- Mn3CoRu2As3 in Amm2: DFT-r2SCAN Ru quadrupolar coupling constant CQ (absolute value) 10.1 MHz, highest zero-field quadrupole resonance frequency of the Ru nuclei 3.03 MHz
- LaIn2Ge in P4mm: DFT-r2SCAN In quadrupolar coupling constant CQ (absolute value) 108 MHz, highest zero-field quadrupole resonance frequency of the In nuclei 16.6 MHz, Vzz(Ge) 6.94 ×10²¹ V/m², electric field gradient asymmetry η at the germanium nucleus 0.00, Ge quadrupolar coupling constant CQ (absolute value) 32.9 MHz, highest zero-field quadrupole resonance frequency of the Ge nuclei 5.48 MHz
- KNaP3 in Fmmm: DFT-r2SCAN Na quadrupolar coupling constant CQ (absolute value) 1.68 MHz, highest zero-field quadrupole resonance frequency of the Na nuclei 0.843 MHz
- AmVO4 in Fddd: DFT-r2SCAN O quadrupolar coupling constant CQ (absolute value) 1.28 MHz, highest zero-field quadrupole resonance frequency of the O nuclei 0.357 MHz
- Nb2V3Mo in R-3m: DFT-r2SCAN V quadrupolar coupling constant CQ (absolute value) 1.82 MHz, highest zero-field quadrupole resonance frequency of the V nuclei 0.383 MHz, Vzz(Mo) 13.9 ×10²¹ V/m², electric field gradient asymmetry η at the molybdenum nucleus 0.00, Mo quadrupolar coupling constant CQ (absolute value) 7.41 MHz, highest zero-field quadrupole resonance frequency of the Mo nuclei 2.22 MHz
- C17H13F4NOS in P-1: r2SCAN+rVV10 N quadrupolar coupling constant CQ (absolute value) 4.56 MHz, highest zero-field quadrupole resonance frequency of the N nuclei 3.58 MHz, Vzz(S) -24.8 ×10²¹ V/m², electric field gradient asymmetry η at the sulfur nucleus 0.78, S quadrupolar coupling constant CQ (absolute value) 41.6 MHz, highest zero-field quadrupole resonance frequency of the S nuclei 22.8 MHz
- KNaNp2Br8 in P-1: r2SCAN+U Na quadrupolar coupling constant CQ (absolute value) 2.00 MHz, highest zero-field quadrupole resonance frequency of the Na nuclei 1.01 MHz
- CaThSi2O7 in C2: DFT-r2SCAN Th quadrupolar coupling constant CQ (absolute value) 3735 MHz, highest zero-field quadrupole resonance frequency of the Th nuclei 1051 MHz, Vzz(Si) 2.05 ×10²¹ V/m², electric field gradient asymmetry η at the silicon nucleus 0.23